formula; symmetry; system; functional; result
LaPd2ZnAl; P4/nmm; -; r2SCAN meta-GGA; volume 20 Å³ per atom
ordered Mg0.5Cd0.25Zn0.25S; I-42m; hole transport; HSE06 with spin–orbit coupling; "Seebeck coefficient at 300 K (doping 1e+18 per cm³) 619 μV/K; Seebeck coefficient at 300 K (doping 1e+19 per cm³) 422 μV/K; Seebeck coefficient at 300 K (doping 1e+20 per cm³) 238 μV/K; Seebeck coefficient at 300 K (doping 1e+21 per cm³) 95 μV/K"
La4N2S3; Pnnm; -; r2SCAN meta-GGA; "rms displacement along one axis at 0 K (La) 0.035 Å; rms displacement along one axis at 0 K (N) 0.060 Å; rms displacement along one axis at 0 K (S) 0.055 Å"
Ca2RuH6; Fm-3m; 300 K; r2SCAN meta-GGA; "lattice thermal conductivity in 100 nm grains 11 W/(m K); isochoric heat capacity 1.95 MJ/(m³ K)"
MnCr2Se4; C2/m; 600 K; r2SCAN meta-GGA; "lattice thermal conductivity within one 100 nm grain (a) 1.2 W/(m K); lattice thermal conductivity within one 100 nm grain (b) 2.5 W/(m K); lattice thermal conductivity within one 100 nm grain (c) 1.8 W/(m K)"
YTiNO2; I212121; C substituting for N, 1 in 8; DFT (PBEsol); "net spin moment of the cell 1 μB; largest spin moment on one atom 0.333 μB"
CuPt-ordered Ga2AsSb; R3m; -; r2SCAN meta-GGA; "lowest optical phonon at the zone centre (negative if imaginary) 53.38 cm⁻¹; mean lattice thermal conductivity at 300 K 23.81 W/(m K); lattice thermal conductivity across the c axis at 300 K 24.68 W/(m K); lattice thermal conductivity along the c axis at 300 K 22.09 W/(m K); mean lattice thermal conductivity at 300 K with a single isotope of each element 24.35 W/(m K)"
Ca4TeSeF4; Cmmm; +3% biaxial strain in the (001) plane; DFT (PBEsol); volume 19 Å³ per atom
YMgCuP2; P3m1; n-type carriers; HSE06 with spin–orbit coupling; highest power factor over relaxation time (with a coefficient of at least 100 microvolt per K, 600 K) 41 ×10¹⁰ W/(m K² s)
Ag3AsSSe3; Cm; -; PET-OMat-S (machine-learned potential); bulk modulus 30 GPa
BaCaBeSb2; Cmc21; at 1.5 GPa; r2SCAN meta-GGA; "lattice constant a 4.520 Å; lattice constant b 17.81 Å; lattice constant c 7.234 Å; density 4.905 g/cm³; mean distance to the nearest neighbour 2.886 Å; shortest distance from Be to its first shell of neighbours 2.641 Å"
(NH4)2C4O4 (diammonium squarate); C2/m; -; r²SCAN with spin–orbit coupling; r2SCAN gap with the coupling 3.18 eV